First-principles data

Crystal & Symmetry & Theory & Bulk modulus [GPa] \\
\hline
AlLiB$_4$C$_4$ & #14 & r²SCAN & 158 \\
ordered Mg$_{0.25}$Zn$_{0.75}$F$_2$ & #71 & PBEsol & 107 \\